Q: What does hybrid DFT (HSE06) give for an interstitial hydrogen atom neighboring substitutional yttrium on the calcium site in fluorite CaF₂ (remark: the host may rearrange around Y_Ca–H_i(-2); the host may rearrange around Y_Ca(-1))?
A: The binding energy (isolated defects minus complex) for Y(Ca)′ + Hᵢ′ -> (Y(Ca)-Hᵢ)′′ is -0.05 eV.

Q: What does hybrid DFT (HSE06) give for substitutional lithium on the gallium site neighboring substitutional lithium on the gallium site in beta-Ga₂O₃?
A: The binding energy (isolated defects minus complex) for Fermi level in the middle of the gap is -0.44 eV and the binding energy (isolated defects minus complex) for neutral pair from neutral constituents is 1.99 eV.

Q: What does hybrid DFT (HSE06) give for a vacant arsenic site neighboring substitutional silicon on the gallium site in As1 Ga1 (remark: Si_Ga–v_As(-1) can rearrange into a lower defect; Si_Ga–v_As can rearrange into a lower defect; v_As can rearrange into a lower defect)?
A: The binding energy (isolated defects minus complex) for Si(Ga)• + Va(As)′ + e⁻ -> (Si(Ga)-Va(As))′ is 0.62 eV.

Q: What does hybrid DFT (HSE06) give for substitutional tantalum on the hafnium site neighboring substitutional barium on the hafnium site in m-HfO₂?
A: The binding energy (isolated defects minus complex) for Fermi level in the middle of the gap is 0.66 eV and the binding energy (isolated defects minus complex) for Fermi level at the conduction band minimum is -0.20 eV.